{"compound": "Ti₃NbGe₄", "space_group": "Pmmm", "method": "GGA-PBEsol", "unit cell volume (8 atoms) [Å³]": 126.3, "volume per atom [Å³]": 15.78}
{"compound": "Cr", "space_group": "Im-3m", "method": "GGA-PBEsol", "volume of the unit cell [Å³]": 22.23, "number of atoms in the cell": 2, "volume per atom [Å³]": 11.12}